First-principles data

Within r2SCAN meta-GGA, the (001) face of ZnInAlO<sub>4</sub> [Cmcm] (a half-occupied layer of In termination above O) is found to have an outer atoms move out from slab middle (In) of -0.27 Å.
Within r2SCAN meta-GGA, the (001) face of La<sub>3</sub>Ta<sub>2</sub>N<sub>5</sub>S<sub>2</sub> [I4/mmm] (S termination above La) is found to have an outer atoms move out from slab middle (S) of 0.02 Å.
Within r2SCAN meta-GGA, the (01-1) face of litidionite (KNaCuSi<sub>4</sub>O<sub>10</sub>) (a half-occupied layer of O termination above Si, O, a half-occupied layer of O and O) is found to have an outer atoms move out from slab middle (O) of -0.05 Å.
The (10-10) face of 2H delafossite AgCoO<sub>2</sub> (AgO<sub>2</sub> termination above 2 Co) was studied in r2SCAN+U, where its outer atoms move out from slab middle (Ag) equals 0.06 Å and its outer atoms move out from slab middle (O) equals -0.10 Å.
The (100) face of Ca<sub>5</sub>Mg<sub>4</sub>Rh<sub>4</sub> [I4/m] (a half-occupied layer of Ca termination above Rh) was studied in r2SCAN meta-GGA, where its outer atoms move out from slab middle (Ca) equals 0.07 Å.
The (10-10) surface of Yb2O2Se [P-3m1] (ending in half a plane of Se over YbO) was studied in r2SCAN meta-GGA, where its outer atoms move out from slab middle (Se) equals 0.33 Å.
The (101) face of orthorhombic CoP (P termination above P and 2 Co) was studied in r2SCAN meta-GGA, where its outer atoms move out from slab middle (P) equals -0.07 Å.
Within r2SCAN meta-GGA, the (101) face of YbFe<sub>2</sub>Ge<sub>2</sub> [I4/mmm] (a half-occupied layer of Yb termination above Fe) is found to have an outer atoms move out from slab middle (Yb) of -0.25 Å.